DFT results

Ni15ZnAl4 [P4/mmm]
functional: r2SCAN meta-GGA
conventional cell volume: 219.6 Å³
number of formula units Z: 1

hexagonal Pd₄SiGe [P6̄m2]
functional: r2SCAN meta-GGA
conventional cell volume (6 atoms): 87.15 Å³

triclinic Rb₃As₇ [P1̄]
functional: r2SCAN+rVV10
conventional cell volume: 688.8 Å³
number of formula units Z: 2

monoclinic LiAs₃O₈ [P2₁/c]
functional: HSE06 hybrid DFT
conventional cell volume (Z = 2): 217.7 Å³
volume per atom: 9.070 Å³

rhombohedral Mn₂CrSbO₆ [R32]
functional: r2SCAN+U
conventional cell volume (hexagonal axes, 60 atoms): 670.8 Å³
volume per atom: 11.18 Å³

M'-type gadolinium tantalate
functional: HSE06 hybrid DFT
conventional cell volume: 151.9 Å³
number of formula units Z: 2
volume per atom: 12.66 Å³

ThCr2Si2-type SmCo₂Si₂
functional: r2SCAN meta-GGA
conventional cell volume (Z = 2): 149.0 Å³

orthorhombic TiRuO₄ [Cmmm]
functional: PET-OMat-S (machine-learned potential)
conventional cell volume (12 atoms): 129.7 Å³

tetragonal NbAl [P4/nmm]
functional: DFT (PBEsol)
conventional cell volume: 67.93 Å³
number of atoms in the cell: 4

KCaBr3 [Pnma]
functional: r2SCAN meta-GGA
conventional cell volume (20 atoms): 666.8 Å³

trigonal SrMgAu₂Ge₂ [P3̄m1]
functional: DFT (PBEsol)
conventional cell volume: 124.0 Å³
number of formula units Z: 1

orthorhombic Sc₂Ir₂Al [Immm]
functional: r2SCAN meta-GGA
conventional cell volume (Z = 2): 176.9 Å³